First-principles data

According to DFT (r2SCAN), Bi6O8S [R-3] has a lattice constant a of 6.851 Å, a lattice constant c of 20.41 Å, a density of 8.488 g/cm³ and a mean distance to the nearest neighbour of 2.189 Å.

According to DFT (r2SCAN), Ruddlesden-Popper SrLa2Al2O7 (103) (outermost layer a half layer of Sr, subsurface O) has a surface energy of 1.48 J/m2.

According to DFT (r2SCAN), the Ca-Pt-In-Al compound Ca2Pt4InAl3 [P-4m2] has a states at the Fermi level of 0.42 per eV per atom.

According to DFT (r2SCAN), the strontium tin sulfide Sr3Sn2S7 [Pbam] has a distance to the next valence band of 0.00 eV.

According to PBEsol+D3(BJ), Ca3Ag3As2Sb [P-62m] has a theoretical band gap of 0.00 eV.

According to r2SCAN+U, the copper nickel oxide CuNi3O4 [C2/m] has a shear modulus of 84 GPa and a Young's modulus of 221 GPa.

At the DFT (r2SCAN) level, the manganese iron magnesium nitride MnFe2MgN [P4/mmm] (-1% equibiaxial strain in (001)) (remark: doubtful: it relaxed to a cell whose proportions differ from the given one's by over 8%) shows a density of states within about 0.2 eV of the Fermi level of 0.447 states/eV per atom, a spin polarisation near the Fermi level of -74.50 %, a largest spin moment on one atom of 3.270 μB, an orbital moment of the most magnetic element of 0.010 μB, an energy relative to the unstrained cell of 2.964 meV/atom and a mean in-plane stress, positive in tension of -4.093 GPa.

At the BEEF-vdW level, the Mg-Ni-Sc compound Mg3NiSc4 [Im-3m] shows a density of states within about 0.4 eV of the Fermi level of 0.959 states/eV per atom, a shear modulus (Hill average) of 32.17 GPa, a Young's modulus (Hill average) of 81.24 GPa, a highest zone-centre vibration of the computed cell of 292.6 cm⁻¹, a Poisson's ratio (Hill average) of 0.263 and a longitudinal speed of sound in a polycrystal of 5.708 km/s.

At the hybrid DFT (HSE06) level, the magnesium zirconium oxide MgZrO3 [R-3] shows an electronic permittivity of 3.68, a lowest optical vibration at Γ of 176 cm⁻¹ and a highest vibration at Γ, with the longitudinal shift of 746 cm⁻¹.

According to DFT (r2SCAN), CsHSi2O5 [Pnma] has a distance to the next valence band of 0.00 eV.

According to r2SCAN+rVV10, Ti2SbTe2 [R-3m] has a theoretical band gap with spin-orbit coupling of 0.00 eV.

At the DFT (r2SCAN) level, the Mn-Pd-Pt compound Mn2PdPt [I4/mmm] shows an electrons per atom (filled shells, Mn 3d) of 5.4, a band centre from the Fermi level (filled shells, Mn 3d) of -3.88 eV, an electrons per atom (filled shells, Pd 4d) of 9.4, a band centre from the Fermi level (filled shells, Pd 4d) of -3.87 eV, an electrons per atom (filled shells, Pt 5d) of 9.2 and a band centre from the Fermi level (filled shells, Pt 5d) of -4.01 eV.

According to DFT (r2SCAN), Mg2Hg2ZnS5 [R3m] (remark: without LO-TO splitting) has a highest zone-center phonon of 395 cm-1.

According to DFT (r2SCAN), CsAsF6 [R-3] has a strongest infrared line of 672 cm-1, a strongest infrared line's intensity of 659 km/mol, a total infrared intensity of 1443 km/mol and a highest polar longitudinal frequency of 722 cm-1.

At the G0W0 with spin-orbit coupling level, the strontium gold phosphide Sr2AuP [P2_1/m] shows a theoretical band gap of 1.39 eV.

According to r2SCAN+rVV10, amorphous Ag10Se90 (remark: a learned potential made the glass; this method failed its lab check; its conductivities tend to be low) has a Allen-Feldman thermal conductivity (600 K) of 0.150 W/(m K).

At the r2SCAN+U level, the strontium niobium vanadium oxide Sr2NbVO6 [C2/m] shows a Curie Weiss temperature of -61 K.

At the r2SCAN+rVV10 level, C6H4I2N2O2 [P2_1/c] shows a nearest neighbours (H–N) of 1.01 Å, a nearest neighbours (C–H) of 1.08 Å, a nearest neighbours (O–N) of 1.22 Å, a nearest neighbours (C–N) of 1.37 Å, a nearest neighbours (C–C) of 1.38 Å and a nearest neighbours (C–I) of 2.09 Å.

At the r2SCAN shifted to the HSE06 gap level, Al4GeS7 [Pmn2_1] shows a refractive index at 589 nm (along a) of 2.29, a refractive index at 589 nm (along b) of 2.28 and a refractive index at 589 nm (along c) of 2.24.

At the r2SCAN+rVV10 level, K2NdP2S7 [P21/c] shows an elastic constant (C46) of 1.6 GPa.

According to DFT (r2SCAN), the potassium gallium fluoride K3GaF6 [P2_1/c] has a nearest neighbours (Ga–F) of 1.90 Å and a nearest neighbours (K–F) of 2.54 Å.

According to r2SCAN with HSE06 band edges, Al vacancy in CuAlTeSe [Cc] (remark: further charges may be stable) has a transition level above valence band (-2/-3) of 1.59 eV and a transition level below conduction band (-2/-3) of 0.57 eV.

At the hybrid DFT (HSE06) level, the (10-10) facet of Ba-Ir-Ga compound BaIrGa2 [P6_3/mmc] (3.7-Å-thick slab) (remark: doubtful) shows a work function of 3.03 eV.

At the HSE06+D3 level, Tl3AsS4 [Pnma] shows a theoretical least direct gap of 2.15 eV. As measured, it has a band gap of 1.8 eV.